[LDA] Cu2MgGeSe4 (space group I-4): unit cell volume = 347.0 Å³, number of atoms in the cell = 16
[MACE-MPA-0+D3(BJ) (machine-learned potential)] kesterite ZnCu2GeS4: unit cell volume = 293.7 Å³, number of formula units Z = 2
[r2SCAN] Yb(BH4)2 (space group Fddd): unit cell volume = 798.2 Å³, number of atoms in the cell = 88
[r2SCAN] SnCuPd2 (space group Fm-3m): unit cell volume = 246.1 Å³, number of formula units Z = 4